Formula; Theory; Valence offset (film less substrate) [eV]; Conduction offset (film less substrate) [eV]
SiGe(110) (F4̄3m)/SrTiO₃(110) (Pm3̄m) heterointerface, coincidence cell 2; r²SCAN+rVV10 with HSE06 band edges; 3.26; 0.936